First-principles data

Formula, Symmetry, Method, Result, experimental value
FSb3Sr5, I4/mcm, r2SCAN+rVV10, vibrational entropy at 50 K 65.7 J/(mol K); vibrational entropy at 100 K 166.5 J/(mol K); vibrational entropy at 200 K 301.5 J/(mol K); vibrational entropy at 298 K 387.0 J/(mol K); vibrational entropy at 600 K 540.9 J/(mol K); vibrational entropy at 1000 K 655.2 J/(mol K), -
CuGe2Hf, P4/nmm, r²SCAN, vibrational entropy at 50 K 12.0 J/(mol K); vibrational entropy at 100 K 45.2 J/(mol K); vibrational entropy at 200 K 100.4 J/(mol K); vibrational entropy at 298 K 137.2 J/(mol K); vibrational entropy at 600 K 205.2 J/(mol K); vibrational entropy at 1000 K 255.6 J/(mol K), -
MnO3Ti, R3c, r2SCAN+U, vibrational entropy at 50 K 3.5 J/(mol K); vibrational entropy at 100 K 18.0 J/(mol K); vibrational entropy at 200 K 56.5 J/(mol K); vibrational entropy at 298 K 91.5 J/(mol K); vibrational entropy at 600 K 167.0 J/(mol K); vibrational entropy at 1000 K 228.0 J/(mol K), MnO3Ti (R-3): standard entropy 105.86 J/(mol K) (298 K)
pyrochlore Lu2O7V2, -, r2SCAN+U, vibrational entropy at 50 K 26 J/(mol K); vibrational entropy at 100 K 74 J/(mol K); vibrational entropy at 200 K 167 J/(mol K); vibrational entropy at 298 K 245 J/(mol K); vibrational entropy at 600 K 412 J/(mol K); vibrational entropy at 1000 K 547 J/(mol K), -
3R-Se2Ta, -, r2SCAN+rVV10, vibrational entropy at 50 K 11.1 J/(mol K); vibrational entropy at 200 K 75.3 J/(mol K); vibrational entropy at 298 K 102.6 J/(mol K); vibrational entropy at 600 K 153.3 J/(mol K); vibrational entropy at 1000 K 191.4 J/(mol K), -
SrCuSbSe3, P21/m, r2SCAN+rVV10, vibrational entropy at 50 K 40.2 J/(mol K); vibrational entropy at 100 K 107.4 J/(mol K); vibrational entropy at 200 K 198.6 J/(mol K); vibrational entropy at 298 K 255.6 J/(mol K); vibrational entropy at 600 K 358.8 J/(mol K); vibrational entropy at 1000 K 435.0 J/(mol K), -
ordered Mg0.5Hg0.25Cd0.25S, I-42m, r²SCAN, vibrational entropy at 50 K 10.6 J/(mol K); vibrational entropy at 100 K 24.2 J/(mol K); vibrational entropy at 200 K 47.8 J/(mol K); vibrational entropy at 298 K 65.0 J/(mol K); vibrational entropy at 600 K 98.0 J/(mol K); vibrational entropy at 1000 K 123.2 J/(mol K), -
CaNiCoF6, P42nm, r2SCAN+U, vibrational entropy at 50 K 18.0 J/(mol K); vibrational entropy at 100 K 61.2 J/(mol K); vibrational entropy at 200 K 151.2 J/(mol K); vibrational entropy at 298 K 222.3 J/(mol K); vibrational entropy at 600 K 367.2 J/(mol K); vibrational entropy at 1000 K 478.8 J/(mol K), -